{"compound": "Sr2LaSbO6", "space_group": "P21/c, monoclinic", "method": "r2SCAN", "cell volume [Å³]": 302.0, "number of formula units Z": 2}
{"compound": "HfMoSn4", "space_group": "P4/nbm", "method": "r2SCAN", "cell volume [Å³]": 270.4, "number of atoms in the cell": 12}
{"compound": "CoNi3Cu4", "space_group": "Cmm2", "method": "HSE06", "remark": "doubtful: the cell isn't fully relaxed", "cell volume [Å³]": 190.4, "number of atoms in the cell": 16}
{"compound": "HgMoF6", "space_group": "R-3, rhombohedral", "method": "PBEsol", "cell volume (hexagonal axes, 24 atoms) [Å³]": 473.7}
{"compound": "Co11GeSi4", "space_group": "Pm-3m", "method": "PBE", "cell volume (Z = 1) [Å³]": 175.7}
{"compound": "antifluorite Li2Te", "space_group": "Fm-3m, cubic", "method": "rVV10", "cell volume (Z = 4) [Å³]": 279.2}
{"compound": "LaAu5", "space_group": "F-43m, cubic", "method": "HSE06", "cell volume [Å³]": 489.4, "number of atoms in the cell": 24}
{"compound": "TlInSSe", "space_group": "P4/mmm, tetragonal", "method": "PBE", "cell volume [Å³]": 101.4, "number of formula units Z": 1}
{"compound": "CaTaNb2O6", "space_group": "Amm2, orthorhombic", "method": "MACE-MPA-0 (machine-learned potential)", "cell volume [Å³]": 254.8, "number of atoms in the cell": 20}
{"compound": "MnRh2Ga", "space_group": "Fm-3m, cubic", "method": "MACE-MPA-0 (machine-learned potential)", "cell volume (16 atoms) [Å³]": 224.1, "volume per atom [Å³]": 14.00}
{"compound": "zincblende CdSe", "method": "PBEsol", "cell volume (8 atoms) [Å³]": 225.8}
{"compound": "antiperovskite Co3GaN", "method": "PBEsol", "cell volume [Å³]": 50.48, "number of atoms in the cell": 5}
{"compound": "defect chalcopyrite HgGa2S4", "space_group": "I-4, tetragonal", "method": "r2SCANh", "cell volume [Å³]": 319.2, "number of formula units Z": 2}
{"compound": "Al2Ga2AsPSb2", "space_group": "Pm, monoclinic", "method": "rSCAN", "cell volume [Å³]": 201.9, "number of atoms in the cell": 8}
{"compound": "V6NiSi", "space_group": "Pm-3, cubic", "method": "PBE", "cell volume [Å³]": 103.1, "number of formula units Z": 1}
{"compound": "MgCd2Se3", "space_group": "C2, monoclinic", "method": "PBEsol", "cell volume [Å³]": 584.1, "number of formula units Z": 4}